Simulation summary

BaNaSeF (No. 129) by HSE06+BSE → BSE refractive index at 589 nm 2.235